DFT (PBEsol) gives the point defect La(Ba) (site 2 of 2) in Ba₂NiP (R3m, No. 160) (1/14 substitution) a substitution energy E_sub of -0.32 eV.
DFT (r2SCAN) gives V3Cr2Ga2 (C2/m) a formation enthalpy of -0.13 eV/atom.
DFT (r2SCAN) predicts that Y₂PdCuAl₄ (Amm2, No. 38) has a stiffness matrix element C44 of 58.5 GPa, a stiffness matrix element C55 of 61.3 GPa and a stiffness matrix element C66 of 102 GPa.
DFT (r2SCAN) predicts that La₂InSi (Amm2, No. 38) has a formation enthalpy of -0.71 eV/atom.
DFT (PBEsol) gives SrPdNiZn (R3m, No. 160) (remark: doubtful) an ab-plane electron-phonon resistivity at 300 K of 12.23 micro-ohm cm, a phonon-limited electrical resistivity ρc at 300 K of 38.95 micro-ohm cm, an electron-phonon coupling constant λ of 0.271 and an electron mean free path at 300 K of 8.984 nm.
G0W0@r²SCAN gives Ag2ReCl6 (P-31m) (start: r²SCAN) a r2SCAN+G0W0 band gap of 2.48 eV, a smallest same-spin direct gap from G0W0 on top of r²SCAN of 2.65 eV, a spin splitting of the conduction band edge (r2SCAN+G0W0) of 0.00 eV and a spin splitting ΔE_VBM (G₀W₀/r²SCAN) of 0.00 eV.
r²SCAN+U gives CuZn₂Ta₂O₈ (C2/c, No. 15) a magnetic moment on the copper atom of 0.75 μ_B.
DFT (r2SCAN) gives V₁₀PtRh (Pmmm, No. 47) (superlattice with a 1 + 1 repeat) a formation enthalpy of -0.30 eV/atom.
r²SCAN+rVV10 predicts that a-B₀.₃Y₀.₂₆Zr₀.₂₄Si₀.₂O₁.₇₂ (remark: a learned potential made the glass) has a mean Z*_B of 2.28 e, a mean Z*_O of -2.03 e, a mean Z*_Si of 3.38 e, a mean Z*_Y of 3.80 e and a mean Z*_Zr of 4.82 e.
DFT (PBEsol) gives the (110) surface plane of V₃Mo (Fm3̄m, No. 225) (4.2 Å thin film) an E_vac − EF of 4.71 eV.
PBEsol+U predicts that AgTeO₄ (P2₁/c, No. 14) has an electronic part of the relative permittivity (εel) of 11.1, a lattice contribution to the permittivity ε_latt of 8.99, a refractive index of 3.33, an optical anisotropy Δn of 0.858, a reflectance R (hν < Eg) of 0.290 and an optical polarizability of 13.2 Å³ per formula unit.
DFT (r2SCAN) gives Pt₂NiSn (P4/mmm, No. 123) a V/N of 15.2 Å³ per atom.